Formula; Symmetry; System; Functional; Remark; Volume [A^3/atom]
B3 BeS; -; -0.75% biaxial strain in the (111) plane; SevenNet-0 (machine-learned potential); -; 14.4
Fe5Zn2Si; Cmmm; -; DFT (PBEsol); not the ground state; 11.4
InLiNa₂Br₂Cl₄; P1; -0.8% uniaxial strain along [100]; PET-OMat-S (machine-learned potential); -; 27.8
BNO4; Pbcm; -; r2SCAN+rVV10; -; 10.4